Compound  Symmetry  Functional  Result
Hf1 Sc2 Se4  C2/m  r²SCAN  unit cell volume 312.9 Å³; number of formula units Z 2
Cu3 Ga3 Se8 Si1  P-4  r²SCAN  unit cell volume 336.6 Å³; number of formula units Z 1; volume per atom 22.44 Å³